First-principles data

Crystal  Symmetry  System  Theory  Remark  Result
Cd2Zn4SeTe5  P1  -  r²SCAN  -  computed maximum gap around the Fermi energy 1.003 eV; computed HOMO-LUMO energy gap ΔE_HL 1.003 eV
Sr3SiO5(101) [P4/ncc]/CdS(10-10) [P63mc]  -  -  r2SCAN+rVV10 with HSE06 band edges  -  valence band offset of Sr3SiO5 with respect to CdS -0.572 eV; conduction band offset of Sr3SiO5 with respect to CdS 2.85 eV
Rh4Cu3Ge  I4/mmm  -  r²SCAN  -  shear modulus of elasticity 70.7 GPa; Young's modulus (Y) 191 GPa; Poisson's ratio σ 0.35; D_calc 10.9 g cm⁻³; incompressibility K 214 GPa; elastic anisotropy (universal index) 2.5
Sr3Sn2As4  P21/c  -  r2SCAN + spin-orbit coupling  -  VB spin splitting 0.00 meV; linear spin-splitting coefficient for holes 0.00 eV Å; conduction-band spin splitting Δ_c 0.00 meV; conduction-band spin-splitting coefficient α 0.00 eV Å
Gd2Ti2O7 (110) surface  Cmc21  terminated by O over Ti  r²SCAN  -  directionally averaged tensile surface stress 2.1 N/m
Ba2Ga4Te3Se5  Pm  -  LDA  -  volume per atom 29.3 A^3/atom
Ti3Cu4  I4/mmm  -  r²SCAN  -  B_0 149 GPa
CaNbSbO6  P-31c  -  r²SCAN  -  E_above_hull 68 meV per atom; crystal binding energy relative to isolated atoms 5.65 eV atom⁻¹; D_calc 4.83 g cm⁻³; spin-orbit-corrected formation energy per atom -2.526 eV atom⁻¹
C14 Laves phase SmRu2  -  -  r²SCAN  without LO-TO splitting  highest phonon wavenumber at q = 0 (without LO–TO splitting) 234 cm⁻¹
NiCo2HfO6  R3  +2.4% equibiaxial strain in (0001), other strain components zero  PBEsol  -  average electron effective mass 2.44 m₀
SrLaSbTe  R3m  missing Sb atom  r2SCAN+rVV10 with HSE06 band edges  further charges may be stable  charge-state transition level (3+/2+) referenced to the VBM 0.07 eV; charge-state transition level (3+/2+) under the CBM 0.84 eV; charge-state transition level (2+/1+) referenced to the VBM 0.85 eV; charge-state transition level (2+/1+) under the CBM 0.07 eV; charge-state transition level (1+/0) referenced to the VBM 0.90 eV; charge-state transition level (1+/0) under the CBM 0.01 eV
WN(10-12) [P-6m2]/Cu(100) [Fm-3m] stack  -  -  r2SCAN+rVV10  -  ideal work of separation 4.11 J m⁻²; d_min (film–substrate) 2.50 Å; V_CPD -0.18 eV
ZnC4N4H2S6  Pbcn  -  r2SCAN+rVV10  -  in-plane electron effective mass 2.2 m₀; electron density-of-states effective mass 2.2 m₀; conduction-band effective DOS at 300 K 8.1e+19 per cm³; energy distance from the lowest conduction band to the next 0.00 eV; m_h* 8.7 m₀; in-plane hole effective mass 6.0 m₀
BaCuP2O7  P-1  -  r²SCAN  -  a-axis electron effective mass 9.0 m₀
CrB-type ThCo  -  -  r²SCAN  -  Co quadrupolar coupling constant C_Q (absolute value) 44.3 MHz; highest NQR transition frequency for Co 9.16 MHz
MoAu5  P2/m  -  HSE06  -  computed electronic band gap 0.00 eV